Calculated properties

Task: estimate the r2SCAN with HSE06 band edges result for the point defect Biᵢ in BiScO₄ (space group Cmmm).
Answer: zero-phonon transition energy for electron capture by the q = +4 defect 0.88 eV, d_FC (electron capture, initial charge state +4) 0.41 eV, average phonon energy ⟨ħω⟩ for electron trapping at a defect of charge +4 44 meV, lower limit of the Huang-Rhys parameter for electron capture at q = +4 9.3, classical electron capture barrier for charge state +4 0.14 eV and free-to-bound emission peak (radiative electron capture, initial q = +4) 0.47 eV

Q: What does r2SCAN give for a dilute Cu solute in HfTa2C3 (space group P63/mcm)?
A: The ΔH_sol(Cu) is 2.84 eV, the E_sol(Cu) at the solubility limit is 2.84 eV, the Cu impurity relaxation volume Ω_rel is 9.2 Å^3 and the change in heat of solution ΔH_sol on going from the elemental reference to saturation is 0.00 eV.

Task: estimate the HSE06 result for TlMnAs₃S₆ (space group P31c).
Answer: calculated lowest direct bandgap 2.51 eV and calculated E_gap with SO coupling 2.45 eV

Q: What does PBE+D3 give for antifluorite Mg₂Pb?
A: The rigidity modulus μ of the isotropic aggregate is 25.7 GPa, the polycrystalline elastic modulus E is 63.6 GPa, the Poisson's ratio (polycrystalline average) is 0.235, the C11 is 68.2 GPa, the C12 is 26.0 GPa and the C13 is 26.0 GPa.
Experiment gives it a shear modulus of 28.3 GPa, a Young's modulus of 68.2 GPa, a Poisson's ratio of 0.21, a C11 of 71.7 GPa and a C12 of 22.1 GPa.

Task: estimate the r2SCAN+rVV10 result for Tl₄PoSe₅ (space group I4/m).
Answer: interband imaginary permittivity ε″ at 3 eV 12 and interband imaginary permittivity ε″ at 5 eV 6.0

Task: estimate the r2SCAN+rVV10 with HSE06 band edges result for a hexagonal Nb₂AlC(0001)/SiO₂(001) (I4̄2d) Schottky contact (remark: this method failed a lab check: a barrier's change between two metals on one substrate).
Answer: Schottky barrier to the conduction band 3.11 eV and Schottky barrier to the valence band 4.72 eV

Task: estimate the r2SCAN result for a disordered solid solution of Co₀.₂₅Fe₀.₇₅B (space group Pnma).
Answer: formation enthalpy -0.23 eV atom⁻¹

Task: estimate the HSE03 result for TaCo2B2 (space group I4/mmm).
Answer: softest optical mode frequency at q = 0 (negative if unstable) 151.0 cm^-1

Q: What does HSE06 with spin–orbit coupling give for hole carriers in ThZr₂F₁₂ (space group C2/m) (remark: The holes are so heavy that they may hop rather than move in bands, which the calculation assumes)?
A: The Seebeck coefficient S at T = 900 K and doping concentration 1e+18 cm⁻³ is 855 uV/K, the Seebeck coefficient S at T = 900 K and doping concentration 1e+19 cm⁻³ is 657 uV/K, the Seebeck coefficient S at T = 900 K and doping concentration 1e+20 cm⁻³ is 458 uV/K and the Seebeck coefficient S at T = 900 K and doping concentration 1e+21 cm⁻³ is 257 uV/K.

Q: What does MACE-MPA-0 (machine-learned potential) give for LaBiTiAlO₆ (space group R3)?
A: The K_0 is 153 GPa.

Task: estimate the HSE06 result for Au2CrO2 (space group P-3m1).
Answer: spin polarisation in the vicinity of the Fermi level 76.47 % and max. atomic spin moment m_s 2.582 μ_B

Q: What does PBEsol give for SrO₆Br₂ (space group C2/c)?
A: The formation enthalpy is -0.82 eV atom⁻¹.

Task: estimate the HSE06 with spin–orbit coupling result for CB electrons in YBi₃V₄O₁₆ (space group C222).
Answer: Seebeck coefficient S at T = 900 K and doping concentration 1e+18 cm⁻³ -764 uV/K, Seebeck coefficient S at T = 900 K and doping concentration 1e+19 cm⁻³ -566 uV/K, Seebeck coefficient S at T = 900 K and doping concentration 1e+20 cm⁻³ -367 uV/K and Seebeck coefficient S at T = 900 K and doping concentration 1e+21 cm⁻³ -169 uV/K

Q: What does r2SCAN give for Nb₃Ru₅Co₄ (space group Pmmm)?
A: The cell volume per atom is 13.3 Å³/atom.

Task: estimate the MACE-MPA-0 (machine-learned potential) result for Mo3Mn3Ir3Si2Ge (space group Imm2).
Answer: K_0 245 GPa

Task: estimate the r2SCAN+rVV10 shifted to the HSE06 gap result for KTl2NpBr8 (space group C2/m).
Answer: calculated absorption onset energy minus bandgap 0.71 eV, direct absorption edge (α = 10 μm⁻¹) 1.77 eV, 589 nm absorption coefficient due to k-conserving transitions 4.0 per μm and ideal PCE at 0.5 μm absorber thickness (direct transitions only) 10.2 %